Boltzmann equation in r2SCAN, with Ag's mass set to 24 predicts that Mn₄AgSe₈ in F-43m, no. 216 (temperature: 300, mass of: Ag, mass: 24.0) (remark: without scattering by electrons or spins; metallic, and in good metals electrons carry most of the heat; the lattice part leaves out scattering by electrons, so may be too high) has a r2SCAN lattice thermal conductivity κ_lat in the b direction at 300 K from the Boltzmann transport equation with one element's mass altered of 3.51 W m⁻¹ K⁻¹ and a c-axis lattice thermal conductivity at 300 K from the Boltzmann transport equation in r2SCAN with the atomic mass of one element altered of 3.51 W m⁻¹ K⁻¹.

Boltzmann equation in r2SCAN, with Gd's mass set to 32.1 gives GdS₂ in P2₁/c, no. 14 (temperature: 300, mass of: Gd, mass: 32.1) (remark: without scattering by spins) a r2SCAN lattice thermal conductivity κ_lat in the b direction at 300 K from the Boltzmann transport equation with one element's mass altered of 4.90 W m⁻¹ K⁻¹ and a c-axis lattice thermal conductivity at 300 K from the Boltzmann transport equation in r2SCAN with the atomic mass of one element altered of 4.27 W m⁻¹ K⁻¹.